{"formula": "orthorhombic Nd3SbO7", "sg": "Cmcm", "xc": "r²SCAN", "me*[100] [m0]": 0.48, "me* along b [m0]": 0.60, "me* along c [m0]": 0.64}
{"formula": "tetragonal sodium actinium chloride (NaAcCl4)", "sg": "I4_1/amd", "xc": "r2SCAN+rVV10", "conduction-band effective mass parallel to the ab plane [m0]": 0.90, "me* along c [m0]": 1.3}
{"formula": "Na2SO4", "sg": "Pnma", "xc": "r²SCAN", "me* along c [m0]": 0.52, "me*[100] [m0]": 0.53, "me* along b [m0]": 0.55}
{"formula": "triclinic CoTcO4Br", "sg": "P-1", "xc": "r2SCAN+U+rVV10", "electron effective mass along a direction 6° from [111] [m0]": 9.7, "electron effective mass along a direction 13° from [01−1] [m0]": 24, "effective electron mass at 19° to the a direction [m0]": 49}
{"formula": "monoclinic NpP2ClO8", "sg": "C2/m", "xc": "r²SCAN", "me*[100] [m0]": 8.1, "me* along b [m0]": 22}
{"formula": "MnInBr2F", "sg": "P4/mmm", "xc": "r2SCAN+U+rVV10", "conduction-band effective mass parallel to the ab plane [m0]": 0.32, "me* along c [m0]": 0.16}
{"formula": "Rb2SmAcSe4", "sg": "P2/m", "xc": "r2SCAN+rVV10", "me* along b [m0]": 0.52, "effective electron mass at 6° to the a direction [m0]": 0.54, "me* at 6° from the ab-plane normal [m0]": 0.76}
{"formula": "RbGaSbH", "sg": "P3m1", "xc": "r2SCAN+rVV10", "conduction-band effective mass parallel to the ab plane [m0]": 0.062, "me* along c [m0]": 0.64}
{"formula": "Li3Y2NpTe6", "sg": "C2/m", "xc": "r2SCAN+rVV10", "effective electron mass at 2° to the a direction [m0]": 0.32, "me* along b [m0]": 0.40, "me* at 2° from the ab-plane normal [m0]": 0.49}
{"formula": "orthorhombic Ag2(NO3)Br", "sg": "Pnma", "xc": "r²SCAN", "me* along b [m0]": 0.57, "me*[100] [m0]": 2.5, "me* along c [m0]": 6.4}
{"formula": "orthorhombic SiOF2", "sg": "Pnna", "xc": "r2SCAN+rVV10", "me* along b [m0]": 0.60, "me*[100] [m0]": 0.65, "me* along c [m0]": 0.67}
{"formula": "Cs3AgCo2Br8", "sg": "P-3m1", "xc": "r2SCAN+U+rVV10", "conduction-band effective mass parallel to the ab plane [m0]": 4.4, "me* along c [m0]": 16}
{"formula": "orthorhombic magnesium scandium indium sulfide (MgScInS4)", "sg": "Imma", "xc": "r²SCAN", "me*[100] [m0]": 0.22, "me* along c [m0]": 0.26, "me* along b [m0]": 0.34}
{"formula": "rhombohedral yttrium indium chromium sulfide (YIn2CrS6)", "sg": "R3", "xc": "r²SCAN", "conduction-band effective mass parallel to the ab plane [m0]": 2.2, "me* along c [m0]": 2.3}
{"formula": "triclinic C10H14O3Se", "sg": "P-1", "xc": "r2SCAN+rVV10", "electron effective mass along a direction 7° from [101] [m0]": 8.8, "electron effective mass along a direction 16° from [10−1] [m0]": 16, "conduction-band effective mass 5° off the ac-plane normal [m0]": 50}
{"formula": "monoclinic lanthanum bismuth oxide (LaBi5O9)", "sg": "Cm", "xc": "r²SCAN", "me* along c [m0]": 0.78, "me* along b [m0]": 0.84}